First-principles data

r2SCAN+rVV10 shifted to the HSE06 gap predicts that AcBr₃ (P6₃/m, no. 176) has a refractive index at 589 nm (across c) of 1.99 and a refractive index at 589 nm (along c) of 2.03.

DD-r2SCANH with spin-orbit coupling predicts that CaNb₂O(P₄O₁₃)(P₂O₇) (C2/m, no. 12) has a calculated band gap of 5.99 eV.

HSE gives Mn₃NbO₈ (Immm, no. 71) a net moment of 0.00 μB/atom.

HSE06+SOC predicts that the In₀.₄₃₇₅Al₀.₅₆₂₅As₀.₂₅P₀.₇₅–In₀.₀₆₂₅Al₀.₅₆₂₅Ga₀.₃₇₅As₀.₈₇₅P₀.₁₂₅ heterointerface on GaAs(001) has an electron barrier from the first layer into the second of 0.148 eV, a hole barrier from the first layer into the second of -0.278 eV, a calculated first layer's gap of 2.08 eV and a calculated second layer's gap of 1.95 eV.

r²SCAN predicts that SrCaCu4Ge2 (P-6m2) has a mean Bader basin volume (Sr) of 20.4 Å³, a mean Bader basin volume (Ca) of 14.9 Å³, a mean Bader basin volume (Cu) of 17.8 Å³ and a mean Bader basin volume (Ge) of 24.1 Å³.

r²SCAN gives ZrAuAl (P6₃mc, no. 186) a unscreened plasma energy of free electrons of 1.99 eV, a least unscreened plasma energy over polarisations of 1.61 eV, a lowest plasmon of 14.48 eV, an interband onset of 0.46 eV, a sunlight absorbed by an opaque piece of 48 % and a daylight through a 10 nm film of 19 %.

PET-OMAD-S (machine-learned potential) predicts that MgPt₃Ga₃ (R-3, no. 148) has a lowest optical phonon at the zone centre (negative if imaginary) of 56.97 cm⁻¹.

r²SCAN predicts that La₄Zn₃Sn (R-3m, no. 166) has a volume of 27.8 Å³/atom.